## Ag₂PbSTe₂ (Cmc2₁, #36)
PET-OMat-S (machine-learned potential) results
average volume per atom: 32.2 Å³/atom

## Y2SiI2 (P-3m1)
r2SCAN+rVV10 results
average volume per atom: 32.4 Å³/atom